Computed values

With DFT-r2SCAN, we obtain for LaYb2N3 in P63/mmc a unit cell volume (24 atoms) of 357.4 Å³ and a volume per atom of 14.89 Å³.

With SevenNet-l3i5+D3(BJ) (machine-learned potential), we obtain for Cs4ZnP2 (cesium zinc phosphide) in R-3m a cell volume (hexagonal axes) of 917.6 Å³, a number of formula units Z of 3 and a volume per atom of 43.70 Å³.